Computed values

formula & space group & method & result \\
\hline
Mg$_2$ZnSSe$_2$ & Imm2 & PET-OMat-S+D3(BJ) (machine-learned potential) & volume of the unit cell 282.6 Å³; number of atoms in the cell 12; volume per atom 23.55 Å³ \\
NaAg$_2$PS$_4$ & I$\bar{4}$2m & DFT (LDA) & volume of the unit cell 334.2 Å³; number of atoms in the cell 16 \\
Sc$_2$In$_3$Ga$_3$N$_8$ & P3m1 & PET-OMAD-S (machine-learned potential) & volume of the unit cell 217.9 Å³; number of formula units Z 1; volume per atom 13.62 Å³ \\
Ca$_2$BiNiO$_6$ & P2$_1$/m & r2SCAN+U & volume of the unit cell 244.6 Å³; number of atoms in the cell 20 \\
HfSSe & Cm & r2SCAN+D3(BJ) & volume of the unit cell 427.6 Å³; number of formula units Z 6 \\
Ga$_2$TeSe & P3m1 & PBEsol+D3(BJ) & volume of the unit cell 204.3 Å³; number of atoms in the cell 8; volume per atom 25.54 Å³ \\
LaCuZnGa$_2$ & I$\bar{4}$m2 & AM05 & volume of the unit cell (Z = 2) 182.9 Å³; volume per atom 18.29 Å³ \\
strontium selenide & R3m & rSCAN & volume of the unit cell (hexagonal axes) 373.4 Å³; number of atoms in the cell 12 \\
zincblende cadmium oxide & - & PBE+D3(BJ) & volume of the unit cell (8 atoms) 133.4 Å³ \\
Cu3Se2Te & P3m1 & PET-OMAD-S (machine-learned potential) & volume of the unit cell 244.1 Å³; number of formula units Z 2 \\
ZnGeN2 & I-42d & DFT (PBEsol) & volume of the unit cell 180.9 Å³; number of formula units Z 4; volume per atom 11.31 Å³ \\
SnGe$_3$Te$_4$ & R3m & DFT (PBEsol) & volume of the unit cell (hexagonal axes, 24 atoms) 666.7 Å³ \\
VSnS$_2$Te$_2$ & P3m1 & HSE06+D3(BJ) & volume of the unit cell (6 atoms) 138.9 Å³; volume per atom 23.16 Å³ \\
C11H12ClN3S2 & P-1 & r2SCAN+rVV10 & volume of the unit cell 616.0 Å³; number of atoms in the cell 58; volume per atom 10.62 Å³ \\
CoCuAl$_5$ & Cm & SevenNet-l3i5 (machine-learned potential) & volume of the unit cell 200.4 Å³; number of formula units Z 2 \\
Au2Ag2Ga & C2/c & SevenNet-l3i5 (machine-learned potential) & volume of the unit cell (Z = 4) 356.7 Å³ \\
LaZn$_2$Ga & Pmma & DFT (PBEsol) & volume of the unit cell (Z = 2) 158.1 Å³ \\
HfMoSi$_2$C$_4$ & P3m1 & DFT (r2SCAN) & volume of the unit cell 98.69 Å³; number of formula units Z 1 \\
Gd$_3$CuO$_6$ & P$\bar{1}$ & SevenNet-0+D3(BJ) (machine-learned potential) & volume of the unit cell 131.4 Å³; number of formula units Z 1 \\
Cd$_3$Hg$_3$S$_5$Se & Cm & DFT (PBEsol) & volume of the unit cell (24 atoms) 617.9 Å³ \\
YRh$_5$ & P6/mmm & DFT (r2SCAN) & volume of the unit cell (6 atoms) 99.78 Å³; volume per atom 16.63 Å³ \\
La$_2$MgAu$_4$Al$_3$ & P$\bar{4}$m2 & DFT (r2SCAN) & volume of the unit cell 213.4 Å³; number of atoms in the cell 10 \\
Ti$_2$Rh$_2$ZnCu & C2/m & DFT (r2SCAN) & volume of the unit cell (12 atoms) 175.0 Å³ \\
magnesium tungstate & I4$_1$/a & DFT (r2SCAN) & volume of the unit cell (Z = 4) 261.7 Å³ \\
CaC2-type cerium dicarbide & - & PET-OMATPES (a learned potential that was trained on r2SCAN), at its own relaxed structure and not DFT's & volume of the unit cell 93.90 Å³; number of formula units Z 2; volume per atom 15.65 Å³ \\
double perovskite Ba$_2$ScTaO$_6$ & Fm$\bar{3}$m & hybrid DFT (HSE06) & volume of the unit cell (Z = 4) 555.6 Å³ \\
NiSiGe & F$\bar{4}$3m & DFT (PBEsol) & volume of the unit cell 169.8 Å³; number of atoms in the cell 12 \\
Re$_4$IrAl$_2$ & I4/mmm & DFT (r2SCAN) & volume of the unit cell 197.8 Å³; number of formula units Z 2; volume per atom 14.13 Å³ \\
BaFeN$_2$ & I$\bar{4}$2d & DFT (r2SCAN) & volume of the unit cell 241.9 Å³; number of atoms in the cell 16; volume per atom 15.12 Å³ \\
Lu$_3$ZrN$_4$ & Pm$\bar{3}$m & PET-OMAD-S (machine-learned potential) & volume of the unit cell (8 atoms) 98.87 Å³ \\
Fe$_4$PtPdNi$_2$ & Cmmm & r2SCAN+rVV10 & volume of the unit cell (16 atoms) 198.7 Å³ \\
PbNbS$_2$ & P6$_3$/mmc & r2SCAN+rVV10 & volume of the unit cell 173.4 Å³; number of atoms in the cell 8 \\